Computed values

* CaYAl₃O₇ (space group P2₁): r2SCAN largest longitudinal component of the piezoelectric stress tensor in any direction 0.57 C/m2, absolute value of the hydrostatic piezoelectric charge coefficient 1.2 pC/N, piezoelectric voltage constant g_33 maximized over crystal orientation 75.0 mV m/N, maximum thickness-mode electromechanical coupling coefficient k_t² 1.3 %, largest thin-film piezoelectric coefficient e_31,f 1.21 C/m2